Calculated properties

When rhombohedral Zn<sub>2</sub>CoF<sub>6</sub> [R3, No. 146] is calculated with r2SCAN+U, the energy above the convex hull is 72 meV atom⁻¹ and the calculated density is 4.53 g cm⁻³.

We ran r2SCAN+rVV10 on Rb2HgTcCl6 [C2/m] and found that its energy above the convex hull is 121 meV atom⁻¹, its atomization energy per atom is 3.15 eV atom⁻¹, its calculated density is 3.14 g cm⁻³ and its SOC-corrected formation energy is -1.446 eV atom⁻¹.

When orthorhombic CsSCN [Pnma, No. 62] is calculated with r2SCAN+rVV10, the energy above the convex hull is 9 meV atom⁻¹, the atomization energy per atom is 4.67 eV atom⁻¹ and the calculated density is 3.12 g cm⁻³. Measurements on it find a density of 2.98 g/cm³ (orthorhombic).

When C9H8BrN3O [P-1] is calculated with r2SCAN+rVV10, the energy above the convex hull is 375 meV atom⁻¹, the atomization energy per atom is 4.85 eV atom⁻¹ and the calculated density is 1.86 g cm⁻³.

When AgMgBr4 [P-1] is calculated with r2SCAN+rVV10, the energy above the convex hull is 21 meV atom⁻¹, the atomization energy per atom is 2.81 eV atom⁻¹ and the calculated density is 4.60 g cm⁻³.

We ran r2SCAN+U on triclinic Sr<sub>10</sub>Mg<sub>4</sub>FeMo<sub>5</sub>O<sub>30</sub> [P-1, No. 2] and found that its energy above the convex hull is 2 meV atom⁻¹ and its calculated density is 5.35 g cm⁻³.

When trigonal BiSiTe<sub>3</sub> [P-31m, No. 162] is calculated with r2SCAN+rVV10, the energy above the convex hull is 0.0 meV atom⁻¹, the atomization energy per atom is 3.19 eV atom⁻¹, the calculated density is 6.12 g cm⁻³ and the SOC-corrected formation energy is -0.174 eV atom⁻¹.

When InSb(P2O7)2 [Pna21] is calculated with DFT-r2SCAN, the energy above the convex hull is 0.0 meV atom⁻¹, the atomization energy per atom is 5.08 eV atom⁻¹, the calculated density is 3.78 g cm⁻³ and the SOC-corrected formation energy is -2.162 eV atom⁻¹.

We ran DFT-r2SCAN on tetragonal Ti<sub>2</sub>CrMnIr<sub>2</sub>Al<sub>2</sub> [P-4m2, No. 115] and found that its energy above the convex hull is 0.0 meV atom⁻¹, its atomization energy per atom is 5.44 eV atom⁻¹, its calculated density is 9.61 g cm⁻³ and its SOC-corrected formation energy is -0.746 eV atom⁻¹.

When orthorhombic KSrP [Pnma, No. 62] is calculated with r2SCAN+rVV10, the energy above the convex hull is 27 meV atom⁻¹, the atomization energy per atom is 3.04 eV atom⁻¹ and the calculated density is 2.61 g cm⁻³.

We ran r2SCAN+rVV10 on monoclinic Pb<sub>3</sub>In<sub>2</sub>Cl<sub>8</sub> [C2/m, No. 12] and found that its energy above the convex hull is 100 meV atom⁻¹, its atomization energy per atom is 3.15 eV atom⁻¹, its calculated density is 4.25 g cm⁻³ and its SOC-corrected formation energy is -1.150 eV atom⁻¹.

We ran r2SCAN+rVV10 on C5H12N2O [P21/c] and found that its energy above the convex hull is 52 meV atom⁻¹, its atomization energy per atom is 4.27 eV atom⁻¹ and its calculated density is 1.24 g cm⁻³.

We ran DFT-r2SCAN on monoclinic KLi<sub>3</sub>O<sub>2</sub> [P2<sub>1</sub>/c, No. 14] and found that its energy above the convex hull is 44 meV atom⁻¹, its atomization energy per atom is 3.61 eV atom⁻¹ and its calculated density is 2.23 g cm⁻³.

We ran DFT-r2SCAN on monoclinic Ac<sub>2</sub>MnScS<sub>6</sub> [P2<sub>1</sub>/c, No. 14] and found that its energy above the convex hull is 28 meV atom⁻¹, its atomization energy per atom is 5.26 eV atom⁻¹, its calculated density is 5.37 g cm⁻³ and its SOC-corrected formation energy is -2.058 eV atom⁻¹.

When cubic Ba<sub>2</sub>ScNpO<sub>6</sub> [Fm-3m, No. 225] is calculated with r2SCAN+U, the energy above the convex hull is 0.0 meV atom⁻¹ and the calculated density is 7.08 g cm⁻³.

When rhombohedral Tl<sub>2</sub>PbOsO<sub>6</sub> [R-3, No. 148] is calculated with DFT-r2SCAN, the energy above the convex hull is 55 meV atom⁻¹, the atomization energy per atom is 4.22 eV atom⁻¹, the calculated density is 9.72 g cm⁻³ and the SOC-corrected formation energy is -0.942 eV atom⁻¹.

When C26H36Al2Cl6N2 [P-1] is calculated with r2SCAN+rVV10, the energy above the convex hull is 120 meV atom⁻¹, the atomization energy per atom is 4.59 eV atom⁻¹ and the calculated density is 1.46 g cm⁻³.

When monoclinic SrBiGaS<sub>4</sub> [P2<sub>1</sub>/m, No. 11] is calculated with r2SCAN+rVV10, the energy above the convex hull is 80 meV atom⁻¹, the atomization energy per atom is 3.97 eV atom⁻¹, the calculated density is 4.83 g cm⁻³ and the SOC-corrected formation energy is -1.090 eV atom⁻¹.

When triclinic Ba<sub>2</sub>CaYCo<sub>8</sub>O<sub>14</sub> [P1, No. 1] is calculated with r2SCAN+U, the energy above the convex hull is 18 meV atom⁻¹ and the calculated density is 5.15 g cm⁻³.

We ran r2SCAN+rVV10 on Cl$_6$KRuTl$_2$ [Pmmn, orthorhombic] and found that its energy above the convex hull is 52 meV atom⁻¹, its atomization energy per atom is 3.28 eV atom⁻¹, its calculated density is 4.29 g cm⁻³ and its SOC-corrected formation energy is -1.222 eV atom⁻¹.

We ran DFT-r2SCAN on cubic Ra<sub>2</sub>BiScO<sub>6</sub> [Fm-3m, No. 225] and found that its energy above the convex hull is 0.0 meV atom⁻¹, its atomization energy per atom is 5.23 eV atom⁻¹, its calculated density is 8.74 g cm⁻³ and its SOC-corrected formation energy is -2.551 eV atom⁻¹.

We ran DFT-r2SCAN on monoclinic TlBSe<sub>3</sub> [Cc, No. 9] and found that its energy above the convex hull is 5 meV atom⁻¹, its atomization energy per atom is 3.47 eV atom⁻¹, its calculated density is 5.97 g cm⁻³ and its SOC-corrected formation energy is -0.266 eV atom⁻¹.

We ran r2SCAN+rVV10 on orthorhombic Tl<sub>2</sub>Pb<sub>2</sub>InBr<sub>7</sub> [Imm2, No. 44] and found that its energy above the convex hull is 109 meV atom⁻¹, its atomization energy per atom is 2.87 eV atom⁻¹, its calculated density is 5.48 g cm⁻³ and its SOC-corrected formation energy is -0.802 eV atom⁻¹.

When monoclinic NaVF<sub>4</sub> [P2<sub>1</sub>/c, No. 14] is calculated with r2SCAN+U, the energy above the convex hull is 0.0 meV atom⁻¹ and the calculated density is 3.24 g cm⁻³.

When monoclinic K<sub>2</sub>Ho<sub>2</sub>PaS<sub>6</sub> [C2/m, No. 12] is calculated with r2SCAN+rVV10 (remark: 4f levels left out), the energy above the convex hull is 25 meV atom⁻¹, the calculated density is 4.51 g cm⁻³, the total magnetization excluding 4f moments is 1 μB per formula unit and the SOC-corrected formation energy is -2.093 eV atom⁻¹.

When Na5TlF8 [I-4] is calculated with DFT-r2SCAN, the energy above the convex hull is 19 meV atom⁻¹, the atomization energy per atom is 3.73 eV atom⁻¹, the calculated density is 4.73 g cm⁻³ and the SOC-corrected formation energy is -2.683 eV atom⁻¹.

When tetragonal Fr<sub>2</sub>NbOF<sub>5</sub> [I4mm, No. 107] is calculated with DFT-r2SCAN, the energy above the convex hull is 0.0 meV atom⁻¹, the calculated density is 5.22 g cm⁻³ and the SOC-corrected formation energy is -3.220 eV atom⁻¹.

We ran r2SCAN+rVV10 on monoclinic KPrGeSe<sub>4</sub> [P2<sub>1</sub>, No. 4] (remark: 4f levels left out) and found that its energy above the convex hull is 0.0 meV atom⁻¹ and its calculated density is 4.62 g cm⁻³.

We ran r2SCAN+rVV10 on Rb2AcNpTe4 [P2/m] and found that its energy above the convex hull is 8 meV atom⁻¹, its atomization energy per atom is 4.14 eV atom⁻¹, its calculated density is 5.81 g cm⁻³ and its SOC-corrected formation energy is -1.533 eV atom⁻¹.

We ran r2SCAN+U on KUO2(CO3) [P63/mmc] and found that its energy above the convex hull is 7 meV atom⁻¹ and its calculated density is 5.30 g cm⁻³.

We ran DFT-r2SCAN on Sr2PdTiO6 [P21/c] and found that its energy above the convex hull is 4 meV atom⁻¹, its atomization energy per atom is 5.48 eV atom⁻¹ and its calculated density is 5.90 g cm⁻³.

We ran DFT-r2SCAN on orthorhombic LiBaPuS<sub>3</sub> [Cmcm, No. 63] and found that its energy above the convex hull is 0.0 meV atom⁻¹, its atomization energy per atom is 4.74 eV atom⁻¹, its calculated density is 5.43 g cm⁻³ and its SOC-corrected formation energy is -2.109 eV atom⁻¹.